DFT (r2SCAN) predicts that MgTi₂ON₂ (P4/nmm) has a net magnetic moment μ of 0.00 μ_B/atom. DFT (r2SCAN) predicts that a Ca₂Bi₂O₂S₃(101̄) slab (C2/m) (outermost layer Ca, subsurface O, from the bulk band edges) has a surface ionization energy of 4.43 eV. DFT (r2SCAN) gives Fe₂AlSi (Pm3̄m) an ε1 at 633 nm of 8.5 and an imaginary relative permittivity (2nk) at 633 nm of 17. Boltzmann equation in r²SCAN, with Mg's mass set to 65.4 gives trirutile-type Bi₂MgO₆ (temperature: 300, grain: 50, mass of: Mg, mass: 65.4) a mean LTC at 300 K and 50 nm grain size from BTE calculations with the r2SCAN meta-GGA after changing one element's atomic mass of 6.02 W/(m·K). DFT (r2SCAN) predicts that amorphous Ga39Ta33Hf28 oxide (remark: a learned potential made the glass) has a static k value of 14.8. DFT (r2SCAN) predicts that Ba₄Pd₃Au (Pmm2) has a barium 5d density of states at the Fermi energy per eV per barium atom of 0.49, a palladium 4d density of states at the Fermi energy per eV per palladium atom of 0.069 and a gold 5d density of states at the Fermi energy per eV per gold atom of 0.027. DFT-PBEsol predicts that Na₃Cd₂Cl₇ (I4/mmm) has an atomic volume of 26.4 Å3/atom. MS-PBEl predicts that NpIr₂Si₂ (P4/nmm) (remark: not the ground state) has a net magnetic moment μ of 0.73 μ_B/atom. DFT (r2SCAN) predicts that La2Pd3Ge2 (C2/m) has an ε″ (interband, 0.5 eV) of 29, an ε″ (interband, 0.75 eV) of 29, an ε″ (interband, 1 eV) of 29, an ε″ (interband, 1.25 eV) of 25, an ε″ (interband, 1.5 eV) of 23 and an ε″ (interband, 2 eV) of 18. r²SCAN+rVV10 predicts that Ag2GaAlSe4 (I-4) (at 300 K) has a wavenumber below which vibrational modes carry 50% of the heat current of 37 cm^-1 and a wavenumber below which vibrational modes carry 90% of the heat current of 111 cm^-1. DSH predicts that AgAlS₂ (P3m1) has a theoretical lowest direct band-gap energy E_dir of 3.081 eV. Experiment gives AgAlS2 (chalcopyrite, I-42d) a band gap of 3.13 eV. HISS gives MgGa₂GeN₄ (Pmm2) a lowest q = 0 optical phonon frequency ν_opt (minus sign if imaginary) of 152.4 cm^-1. r²SCAN+U predicts that Sr₅Cr₃O₁₂F (P2₁) has a vibrational Helmholtz free energy at 50 K of 61 meV per atom, a vibrational Helmholtz free energy at 100 K of 58 meV per atom, a vibrational Helmholtz free energy at 200 K of 45 meV per atom, a vibrational Helmholtz free energy at 298 K of 24 meV per atom, a vibrational Helmholtz free energy at 600 K of -79 meV per atom and a vibrational Helmholtz free energy at 1000 K of -270 meV per atom. r²SCAN+rVV10 gives the (001) surface of LiVO2(OH)2 (P21) a surface ionization energy of 6.63 eV. r²SCAN+rVV10 gives Hg₂HfCl₅ (P1̄) a dNN(Hf–Cl) of 2.40 Å and a nearest-neighbour Hg–Hg distance of 2.66 Å. DFT (r2SCAN) predicts that Li6Mg3Zn (P21/m) has a zinc 3d density of states at the Fermi energy per eV per zinc atom of 0.003. vdW-DF3-opt2 predicts that NiAs-type SnCu (P63/mmc) (remark: doubtful: it includes the strain energy of another functional's geometry) has a formation energy per atom of -0.04 eV atom⁻¹. ensemble Monte Carlo (on r²SCAN's valleys corrected by HSE06, with an input set by hand) gives K2GeAs2 (Ibam) (bands: hse06, direction: fastest, kelvin: 300, field: 70, length: 50, deformation: 0.5) (remark: with an input chosen by hand, with couplings borrowed from higher states, still rising where the simulation ends) a maximum electron drift velocity of 0.17 10⁷ cm/s. DFT (r2SCAN) predicts that MnCo2NiGa4 (R-3m) has a volume scaling exponent of the magnetic moment of 0.72 and an incompressibility K of 157 GPa. r²SCANh gives BaPdS₂ (Cmcm) a theoretical smallest direct band-gap energy Eg,dir of 1.13 eV, a theoretical fundamental gap including spin–orbit effects of 1.13 eV, a calculated density of 4.95 g cm⁻³ and an E_hull (compound itself excluded from the hull) of 0 meV per atom. DFT (r2SCAN) predicts that Zr₆PTe₂ (P6̄2m) has a main component Vzz of the EFG tensor at P of -2.63 ×10²¹ V/m², a phosphorus electric field gradient (EFG) asymmetry parameter of 0.00, a main component Vzz of the EFG tensor at Te of -4.47 ×10²¹ V/m² and a tellurium electric field gradient (EFG) asymmetry parameter of 0.00. DFT (r2SCAN) predicts that wolframite-type GaTaO4 (P2/c) has a ⟨ε∞⟩ of 4.60, an orientationally averaged static dielectric constant ε(0) of 20.2, an average polar optical phonon (POP) energy of 82 meV and a mean energy of the phonon modes ⟨Eph⟩ of 49 meV. DFT-PBEsol gives La₂SeO₅ (Aem2) (at 8 GPa) a lowest q = 0 optical phonon frequency ν_opt (minus sign if imaginary) of 57.06 cm^-1, an average ε∞ of 4.430 and a direction-averaged n(0) of 2.105. DFT (r2SCAN) gives CaPd2Au5 (Pbam) an interband ε2 averaged over 800–2500 nm of 39. r²SCAN+rVV10 gives Y₈SiTe₃Se₃ (R3̄m) a 450 nm reflectance of 26 %, a 550 nm reflectance of 32 %, a 633 nm reflectance of 40 % and a 650 nm reflectance of 40 %. DFT (r2SCAN) gives Y2Co15Ni2 (R-3m) an yttrium 4d density of states at the Fermi energy per eV per yttrium atom of 0.43, a cobalt 3d density of states at the Fermi energy per eV per cobalt atom of 0.80 and a nickel 3d density of states at the Fermi energy per eV per nickel atom of 0.71. DFT (r2SCAN) gives 189Os Mössbauer spectroscopy of U₂Os₂Zn (Immm) an osmium isomer shift δIS (rel. to Ir-189 source) of -1.75 mm/s. DFT (r2SCAN) gives melt-quenched amorphous Ga-Co (25 at.% Co, balance Ga) (remark: a learned potential made the glass) a mass density (ρ) of 7.40 g cm⁻³. DFT (r2SCAN) gives a BaAlGeF(100) slab (P4/nmm) (outermost layer BaAlGeF, subsurface BaAlGeF) a work function of 3.11 eV. r²SCAN with HSE06 band edges predicts that Va_O in Na₂PdO₂ (Immm) has a number of unpaired electrons per defect of charge 0 of 0.00 and a number of unpaired electrons per defect of charge -1 of 1. hybrid DFT (HSE06) predicts that AgAu2PS4 (I222) has an optical dielectric constant of 6.23, a real part of the refractive index of 2.50, a double refraction of 0.353, a sub-bandgap reflectance of 0.183 and an electronic dipole polarizability of 26.0 Å³ per formula unit. DFT (r2SCAN) predicts that MgTa₄Se₈ (P6₃/mmc) has a main component Vzz of the EFG tensor at Mg of -0.68 ×10²¹ V/m², a magnesium electric field gradient (EFG) asymmetry parameter of 0.00, a magnitude of the Mg quadrupole coupling constant of 3.27 MHz and a highest pure quadrupole resonance frequency of magnesium of 0.981 MHz.